DFT results

PBEsol gives ScNbSi (P4/nmm) a unit cell volume (6 atoms) of 108.5 Å³.
r²SCAN predicts that Gd2Te2O7 (Fd-3m) has a unit cell volume of 1247 Å³ and a number of atoms in the cell of 88.
r2SCAN+SOC predicts that BaPd2Ga (R-3m) has a unit cell volume (hexagonal axes, Z = 3) of 283.5 Å³ and a volume per atom of 23.62 Å³.
TPSS predicts that zirconium(III) nitride (P63/mmc) has a unit cell volume (Z = 2) of 56.79 Å³ and a volume per atom of 14.20 Å³.
r²SCAN predicts that La4N3F (R-3m) has a unit cell volume (hexagonal axes) of 442.1 Å³ and a number of formula units Z of 3.
r²SCAN predicts that Nb3ZnPt4 (I4/mmm) has a unit cell volume of 253.5 Å³, a number of atoms in the cell of 16 and a volume per atom of 15.84 Å³.
LDA gives KS8 (I-4m2) a unit cell volume of 460.1 Å³, a number of formula units Z of 2 and a volume per atom of 25.56 Å³.
PBEsol predicts that CaAg2P (Cm) has a unit cell volume (8 atoms) of 172.4 Å³.
MACE-MPA-0 (machine-learned potential) predicts that LaNi2Si2N (P4/mmm) has a unit cell volume (6 atoms) of 84.89 Å³ and a volume per atom of 14.15 Å³.
r²SCAN predicts that Pt2Se3 (C2/m) has a unit cell volume (20 atoms) of 446.0 Å³.
r2SCAN+U+rVV10 gives CuFe(CO3)2 (C2) a unit cell volume (20 atoms) of 204.0 Å³.
PBEsol predicts that Mg3Zn5Te8 (Pm) has a unit cell volume of 478.5 Å³, a number of formula units Z of 1 and a volume per atom of 29.90 Å³.
SevenNet-l3i5 (machine-learned potential) gives orthorhombic platinum monosilicide a unit cell volume (Z = 4) of 123.1 Å³.
r²SCAN predicts that LaRuOsSi2 (I-4m2) has a unit cell volume (10 atoms) of 179.3 Å³.
PBE gives Eu2Mn2S3I2 (P-3m1) a unit cell volume of 246.0 Å³, a number of formula units Z of 1 and a volume per atom of 27.33 Å³.
r²SCAN predicts that PbTe3 (P4/mmm) has a unit cell volume (Z = 1) of 134.9 Å³.
PBEsol predicts that C15 ZrZn2 (Fd-3m) has a unit cell volume of 388.2 Å³ and a number of formula units Z of 8.
r2SCAN+D3(BJ) gives RbNaZnO2 (I4mm) a unit cell volume (Z = 2) of 192.8 Å³.
r²SCAN gives C15 CeOs2 a unit cell volume of 437.5 Å³ and a number of formula units Z of 8.
LAK gives MgCdS2 (R3m) a unit cell volume (hexagonal axes) of 295.4 Å³, a number of formula units Z of 3 and a volume per atom of 24.62 Å³.
r²SCAN predicts that Tl2IrF6 (P-3m1) has a unit cell volume of 147.2 Å³, a number of atoms in the cell of 9 and a volume per atom of 16.36 Å³.
r²SCAN predicts that MgAgAs-type ScAuSn has a unit cell volume (12 atoms) of 270.9 Å³.
r²SCAN gives In2Al5AsSb3P3 (Cm) a unit cell volume of 720.1 Å³ and a number of atoms in the cell of 28.
r²SCAN predicts that RbIn11(PF6)12 (P-3m1) has a unit cell volume (Z = 1) of 1439 Å³ and a volume per atom of 14.99 Å³.
r2SCAN+U predicts that Cu5FeSc6O13 (P-6m2) has a unit cell volume (Z = 1) of 313.0 Å³.
PBEsol predicts that AgPd2AuIn2 (P3m1) has a unit cell volume (6 atoms) of 102.4 Å³ and a volume per atom of 17.06 Å³.
r²SCAN predicts that Li2H (R-3m) has a unit cell volume (hexagonal axes) of 213.1 Å³ and a number of atoms in the cell of 18.
r²SCAN predicts that YGeTe (P4/nmm) has a unit cell volume (Z = 2) of 153.3 Å³.
PBEsol gives CsAuTe (Pmma) a unit cell volume (Z = 2) of 231.0 Å³.
PBE gives Al5Ga3P7Sb (Cm) a unit cell volume (32 atoms) of 700.3 Å³.
LDA predicts that Mg2CuIn (Cmmm) has a unit cell volume of 144.5 Å³ and a number of formula units Z of 2.
r2SCAN+rVV10 gives CoNiAgCu (Pmm2) a unit cell volume of 50.03 Å³, a number of formula units Z of 1 and a volume per atom of 12.51 Å³.